Computed values

r²SCAN+rVV10 gives BaSr2Pt3 (P-62m) a total magnetic moment per atom of 0.00 μB/atom.
r²SCAN+rVV10 gives SrRh2Bi2 (I4/mmm) (remark: the magnetic order is undecided) a total magnetic moment per atom of 0.18 μB/atom.
r2SCAN gives Er5Ru2Zn2 (I4/mmm) (remark: 4f moments left out; the magnetic order is undecided) a total magnetic moment per atom of 0.05 μB/atom.
r2SCAN gives rocksalt WC a total magnetic moment per atom of 0.00 μB/atom.
HSEsol gives Ba2CuO2Br (R-3m) a total magnetic moment per atom of 0.00 μB/atom.
r2SCAN gives Ba3Sr2Ge3 (I-42m) a total magnetic moment per atom of 0.00 μB/atom.
r2SCAN gives CsRb2(BH4)3 (Imm2) a total magnetic moment per atom of 0.00 μB/atom.
PBEsol gives Pr2ThCo4I (P-6m2) (remark: 4f moments left out) a total magnetic moment per atom of 0.00 μB/atom.
rev-vdW-DF2 predicts that LiPaN2 (R-3m) has a total magnetic moment per atom of 0.00 μB/atom.
r2SCAN gives Sc2MgBe (Fm-3m) a total magnetic moment per atom of 0.00 μB/atom.
r2SCAN gives TaRuPt4Si (P4/mmm) (remark: the magnetic order is undecided) a total magnetic moment per atom of 0.09 μB/atom.
HSE06 gives ZnSbAsO6 (P312) a total magnetic moment per atom of 0.00 μB/atom.
r2SCAN predicts that Ba2SrPb2O7 (Cmc21) has a total magnetic moment per atom of 0.00 μB/atom.
HSE06 predicts that chalcopyrite AgGaTe2 has a total magnetic moment per atom of 0.00 μB/atom.
PBE gives Fe2NiB (Pnma) a total magnetic moment per atom of 1.07 μB/atom.
r2SCAN gives Ni3Sn (Pmmn) a total magnetic moment per atom of 0.00 μB/atom.
r2SCAN predicts that Tl2LuF5 (Cmcm) has a total magnetic moment per atom of 0.00 μB/atom.
PBEsol predicts that LiBiSb2 (P-3m1) has a total magnetic moment per atom of 0.00 μB/atom.
HSEsol gives BaAgSb (P63/mmc) a total magnetic moment per atom of 0.00 μB/atom.
r2SCAN predicts that IrBe2Al (Fm-3m) has a total magnetic moment per atom of 0.00 μB/atom.
PBE predicts that KPa2As3 (P-3m1) has a total magnetic moment per atom of 0.00 μB/atom.
r²SCAN+rVV10 predicts that Sn3Ir2Te3 (R-3) has a total magnetic moment per atom of 0.00 μB/atom.
r2SCAN gives SrPd2AlGe (I4mm) a total magnetic moment per atom of 0.00 μB/atom.
r2SCAN gives Rb5I4Br (Amm2) a total magnetic moment per atom of 0.00 μB/atom.
r2SCAN predicts that Th2Ni3P4 (P-4m2) has a total magnetic moment per atom of 0.00 μB/atom.
r2SCAN predicts that Ni3P (I-4) has a total magnetic moment per atom of 0.00 μB/atom.
r2SCAN predicts that CoIr4Al5 (R-3m) has a total magnetic moment per atom of 0.00 μB/atom.
r²SCAN+rVV10 gives LaAl2Ge2 (P-3m1) a total magnetic moment per atom of 0.00 μB/atom.
r²SCAN+rVV10 gives KNbV2O8 (Cmcm) a total magnetic moment per atom of 0.00 μB/atom.
PBE gives B-type Y2O3 a total magnetic moment per atom of 0.00 μB/atom.
r2SCAN predicts that ZrGe (Fm-3m) has a total magnetic moment per atom of 0.00 μB/atom.
HSEsol predicts that Cu2ZnS2 (P-3m1) has a total magnetic moment per atom of 0.00 μB/atom.